First-principles data

* SiC, Sb migration by the vacancy mechanism, 4H, on Si's site, paired with a vacancy of Si, charge -2, unpaired electrons: 1: RPA+ on r2SCAN's orbitals (remark: The program warned of lost_moment; this method missed its lab check) E_m (at least along [1 2 0]) 2.73 eV
* magnesium tetraphosphide (MgP4) (P21/c, no. 14), interstitial Mg diffusion, ion charge: 2, path: the easiest: r2SCAN on a learned potential's paths activation energy for migration 0.61 eV
* α-quartz germanium oxide (P3121, no. 152), interstitial Mn diffusion, +2 charge state, unpaired electrons: 5: r2SCAN migration energy barrier along the [0 0 1] direction 0.13 eV, migration barrier ΔE_m in all three dimensions (upper limit) 1.60 eV
* hcp titanium (P63/mmc, no. 194), diffusion of the Mg_Ti-Vac_Ti complex: r2SCAN ΔE_m for migration in the (0 0 1) plane 0.68 eV, energy of the highest-lying transition state in which the impurity atom moves 0.64 eV, migration barrier ΔE_m in all three dimensions (upper limit) 0.73 eV, diffusional activation energy 2.91 eV, single-vacancy formation energy 2.34 eV, solute–vacancy pair binding energy (negative = repulsive) 0.11 eV
* zinc-blende gallium antimonide, interstitial H diffusion, +1 charge state: RPA+ on HSE06's orbitals barrier to long-range migration in 3D 0.53 eV
* zinc-blende ZnTe, interstitial Br diffusion, +1 charge state: CCSD(T) embedded in RPA+ (remark: The final single points moved r2SCAN's barrier by -0.15 eV, so it depends on the k-points, or on which electronic state a run finds; this method missed its lab check) barrier to long-range migration in 3D 0.54 eV